{"compound": "Y7RhPd40Sn8", "space_group": "I4/mmm", "method": "DFT-r2SCAN", "magnetic moment per formula unit [μB]": 0.00}
{"compound": "MoFe₂Li₂O₅", "space_group": "P1", "method": "r²SCAN+U", "magnetic moment per formula unit [μB]": 0.00}